DFT results

NiZrB [Pmmn] by GGA-PBE -> volume of the unit cell (30 atoms) 370.2 Å³
Ag7Pt [Fm-3m] by r²SCAN -> cell volume V 540.5 Å³, number of atoms in the cell 32
Al2W3Ta2 [R-3m] by SCAN -> volume of the conventional unit cell (hexagonal axes, 21 atoms) 333.5 Å³
ZnHgCdSe3 [Cm] by Stillinger-Weber (force field) -> cell volume 313.0 Å³, number of formula units Z 2
Ga3Pt5La2 [Ibam] by r²SCAN -> volume of the conventional unit cell 782.0 Å³, number of formula units Z 4, volume per atom 19.55 Å³
palmierite-type V2Ba3O8 by GGA-PBEsol -> unit cell volume (hexagonal axes) 603.3 Å³, number of formula units Z 3
BaMg2P2O8 [P-3] by HSE06 -> unit cell volume 199.1 Å³, number of formula units Z 1
CuH [P63mc] by r²SCAN -> unit cell volume 31.40 Å³, number of formula units Z 2
Al3Cu [Cmmm] by r²SCAN -> unit cell volume 117.3 Å³, number of atoms in the cell 8
Tl2PdI4 [P21/c] by r2SCAN+rVV10 -> cell volume V 496.6 Å³, number of atoms in the cell 14, volume per atom 35.47 Å³
TaCo2B4 [Immm] by SevenNet-0 (machine-learned potential) -> cell volume V (14 atoms) 120.8 Å³
GaBiSb2Te6 [R3m] by rev-vdW-DF2 -> unit cell volume (hexagonal axes, 30 atoms) 949.8 Å³
MgCaF4 [I41md] by HSE06 -> unit cell volume 322.5 Å³, number of formula units Z 4, volume per atom 13.44 Å³
PtNb [Pmma] by OFR2 -> unit-cell volume 63.93 Å³, number of formula units Z 2
MoMgO3 [Pnma] by r2SCAN+U -> volume of the unit cell 214.0 Å³, number of formula units Z 4
Zr2HfGe [P42/n] by GGA-PBEsol -> unit-cell volume 644.2 Å³, number of atoms in the cell 32
GaAl3P4 [Cm] by GFN1-xTB (tight binding) -> unit cell volume 346.8 Å³, number of formula units Z 2
CdK2Ge [Cmcm] by GGA-PBEsol -> unit cell volume (Z = 4) 523.2 Å³
AlAuZn2S4 [I-42m] by GGA-PBEsol -> unit-cell volume 317.0 Å³, number of atoms in the cell 16
AlZn3La [I4mm] by r²SCAN -> unit-cell volume 197.3 Å³, number of formula units Z 2
GaInBaP2 [P-6m2] by r²SCAN -> volume of the unit cell 260.0 Å³, number of formula units Z 2, volume per atom 26.00 Å³
Ni2SrBaO6 [Fm-3m] by r²SCAN -> unit cell volume 459.4 Å³, number of formula units Z 4
ZnSiO3 [R3c] by MACE-MPA-0 (machine-learned potential) -> cell volume V (hexagonal axes) 261.9 Å³, number of atoms in the cell 30
CdNa2O2 [C2/c] by r2SCAN+U -> unit cell volume 298.6 Å³, number of atoms in the cell 20
InAlN2 [Pmc21] by r²SCAN -> unit cell volume 102.2 Å³, number of formula units Z 2
IrSBr [P-3] by r2SCAN+rVV10 -> volume of the unit cell 361.1 Å³, number of atoms in the cell 18, volume per atom 20.06 Å³
Be2SnSiSb2As2 [P1] by MS1 -> cell volume 186.9 Å³, number of formula units Z 1, volume per atom 23.37 Å³
ZrTe2 [Fd-3m] by SevenNet-l3i5 (machine-learned potential) -> cell volume (Z = 16) 1531 Å³, volume per atom 31.90 Å³
Fe9Mo2Zr [R-3m] by r²SCAN -> unit cell volume (hexagonal axes, Z = 3) 478.8 Å³
Sn2Th3O8 [I4/mmm] by r2SCAN+rVV10 -> cell volume 403.8 Å³, number of atoms in the cell 26
Cu3PS4 [P-43m] by r2SCANh -> unit cell volume 185.1 Å³, number of atoms in the cell 8
HgTe [F-43m] by LDA -> volume of the conventional unit cell (Z = 4) 268.8 Å³, volume per atom 33.60 Å³